| formula | space group | system | method | remark | result |
|---|---|---|---|---|---|
| RbInPaCl6 | P-31c | - | HSE06 | - | calculated band gap 3.27 eV |
| Cu3PSe2S2 | Pmn21 | interstitial Cu | HSE06 | - | transition level above valence band (+1/-1) 1.06 eV; transition level below conduction band (+1/-1) 0.51 eV |
| At1 Bi6 O12 | R-3 | - | r2SCAN+rVV10 | - | net magnetic moment 0.05 μB/atom |
| Ba1 Ir2 Si9 | C2/c | - | r2SCAN | - | formation energy -0.43 eV/atom |
| TmAg2In | Fm-3m | - | r2SCAN | metallic, and in good metals electrons carry most of the heat | bulk over shear modulus 3.25; longitudinal sound speed 3.54 km/s; transverse sound speed 1.65 km/s; mean sound speed 1.86 km/s; Debye temperature 203 K; minimum lattice thermal conductivity 0.51 W/(m K) |
| MnCmO3 | Pnma | - | r2SCAN+U | - | net moment 3 μB per formula unit; magnetisation 0.58 T |
| Sb2 Sn2 Zn1 | Imma | - | r2SCAN+rVV10 | - | volume 31.9 Å³/atom |
| Mn7 Pd1 | Im-3m | - | r2SCAN+SOC | - | density of states within about 0.2 eV of the Fermi level 0.596 states/eV per atom; largest spin moment on one atom 3.920 μB; largest orbital moment on one atom, in size 0.034 μB |